First-principles data

tetragonal Ga1 Ge1 Mo1 O6 (P4$_2$nm, no. 102), calculated at 300 K; r2SCAN+U; a-axis lattice thermal conductivity: 16 W/(m·K); lattice thermal conductivity along the b axis: 16 W/(m·K); κ$_{lat}$ (c axis): 17 W/(m·K)
tetragonal F6 Mg2 Ni1 (P4$_2$/mnm, no. 136), calculated at 600 K; r2SCAN+U; phononic part of the thermal conductivity: 6.7 W/(m·K); lattice thermal conductivity without isotope scattering: 6.7 W/(m·K); lattice thermal conductivity at a grain size of 100 nm: 5.7 W/(m·K); phononic thermal diffusivity: 1.9 mm²/s; C$_V$ per unit volume: 3.58 MJ/(m³ K); specific-heat-weighted anharmonic phonon linewidth in percent of frequency: 3.2
tetragonal Al2 Ca1 Te4 (P4/nbm, no. 125), calculated at 300 K; r2SCAN+rVV10; a-axis lattice thermal conductivity: 1.3 W/(m·K); lattice thermal conductivity along the b axis: 1.3 W/(m·K); κ$_{lat}$ (c axis): 3.0 W/(m·K)
orthorhombic Li2 Ni1 O2 (Immm, no. 71), calculated at 300 K; r2SCAN+U; a-axis lattice thermal conductivity: 66 W/(m·K); lattice thermal conductivity along the b axis: 17 W/(m·K); κ$_{lat}$ (c axis): 23 W/(m·K)
tetragonal As4 Cd1 Si2 Zn1 (I-4, no. 82), calculated at 600 K; r²SCAN; a-axis lattice thermal conductivity: 5.1 W/(m·K); lattice thermal conductivity along the b axis: 5.1 W/(m·K); κ$_{lat}$ (c axis): 4.6 W/(m·K)
monoclinic Ir1 Sb2 (P2$_1$/c, no. 14), calculated at 600 K; r²SCAN; phononic part of the thermal conductivity: 8.8 W/(m·K); lattice thermal conductivity without isotope scattering: 8.8 W/(m·K); lattice thermal conductivity at a grain size of 100 nm: 5.3 W/(m·K); phononic thermal diffusivity: 4.8 mm²/s; C$_V$ per unit volume: 1.83 MJ/(m³ K); specific-heat-weighted anharmonic phonon linewidth in percent of frequency: 0.55
tetragonal Cu2 Se4 Si1 Zn1 (I-42m, no. 121), calculated at 300 K; r²SCAN; phononic part of the thermal conductivity: 5.6 W/(m·K); lattice thermal conductivity without isotope scattering: 5.7 W/(m·K); lattice thermal conductivity at a grain size of 100 nm: 2.4 W/(m·K); phononic thermal diffusivity: 3.1 mm²/s; C$_V$ per unit volume: 1.83 MJ/(m³ K); specific-heat-weighted anharmonic phonon linewidth in percent of frequency: 2.2
trigonal Ni1 O6 Pt2 (P-31m, no. 162), calculated at 300 K; r2SCAN+U (remark: metallic, and in good metals electrons carry most of the heat; the lattice part leaves out scattering by electrons, so may be too high); a-axis lattice thermal conductivity: 26 W/(m·K); lattice thermal conductivity along the b axis: 26 W/(m·K); κ$_{lat}$ (c axis): 11 W/(m·K)
olivine-type Tm$_2$ZnS$_4$, calculated at 300 K; r²SCAN; phononic part of the thermal conductivity: 4.5 W/(m·K); lattice thermal conductivity without isotope scattering: 4.6 W/(m·K); lattice thermal conductivity at a grain size of 100 nm: 2.1 W/(m·K); phononic thermal diffusivity: 2.7 mm²/s; C$_V$ per unit volume: 1.66 MJ/(m³ K); specific-heat-weighted anharmonic phonon linewidth in percent of frequency: 2.0
tetragonal Cu2 Mn1 Te4 Zn1 (I-42m, no. 121), calculated at 300 K; r2SCAN+rVV10 (remark: metallic, and in good metals electrons carry most of the heat; the lattice part leaves out scattering by electrons, so may be too high); a-axis lattice thermal conductivity: 4.1 W/(m·K); lattice thermal conductivity along the b axis: 4.1 W/(m·K); κ$_{lat}$ (c axis): 4.1 W/(m·K)
tetragonal Ba4 Bi1 O1 Sb1 (I4mm, no. 107), calculated at 600 K; r2SCAN+rVV10; a-axis lattice thermal conductivity: 0.77 W/(m·K); lattice thermal conductivity along the b axis: 0.77 W/(m·K); κ$_{lat}$ (c axis): 0.49 W/(m·K)
monoclinic In1 O4 Ru1 (P2/c, no. 13), calculated at 600 K; r²SCAN; phononic part of the thermal conductivity: 6.5 W/(m·K); lattice thermal conductivity without isotope scattering: 6.5 W/(m·K); lattice thermal conductivity at a grain size of 100 nm: 4.7 W/(m·K); phononic thermal diffusivity: 2.0 mm²/s; C$_V$ per unit volume: 3.29 MJ/(m³ K); specific-heat-weighted anharmonic phonon linewidth in percent of frequency: 2.5